Within r2SCAN meta-GGA, N in place of Si at the interface of NiSi(212) on Si(001) (1.69×10¹⁴ per cm²) (remark: another sort of site lies lower; the contact is strongly strained; the reference site may not be converged; an idealized interface; this method failed its lab check) is found to have a segregation energy from bulk Si of -1.34 eV, an E(solute at interface) − E(solute in bulk NiSi) of -2.90 eV and a transfer energy from bulk Si to bulk NiSi of 1.57 eV.

Mo substituting for Ni at the type-B NiSi₂(111)/Si(111) interface (incorporated dose: 1.95x10^14 at/cm2) was studied in HSE06 hybrid DFT (remark: another sort of site lies lower; a nearly equal site gives another shift; a lone dopant may differ; an idealized interface; the same calculation in r2SCAN failed its lab check), where its E(solute at interface) − E(solute in bulk NiSi₂) equals 0.87 eV and its change in n-type Schottky barrier height (doped − undoped) equals -0.59 eV.

Pb substituting for Ge or Si at the Si₀.₅Ge₀.₅/Si(110) heterointerface (incorporated dose: 1.19x10^14 at/cm2) was studied in HSE06 hybrid DFT (remark: the alloy is an ordered stand-in), where its segregation energy from bulk Si equals -0.01 eV, its E(solute at interface) − E(solute in bulk Si₀.₅Ge₀.₅) equals -0.02 eV, its transfer energy from bulk Si to bulk Si₀.₅Ge₀.₅ equals 0.01 eV and its band offset shift (Si₀.₅Ge₀.₅ − Si) equals -0.01 eV.

carbon impurity on the Si site at an abrupt Si(110)/SiO₂ interface (incorporated dose: 0.8x10^14 at/cm2) was studied in r2SCAN meta-GGA (remark: an idealized interface; this method failed its lab check), where its segregation energy from bulk Si equals -0.26 eV and its upward shift of the SiO₂ band edges relative to silicon caused by the dopant equals 0.02 eV.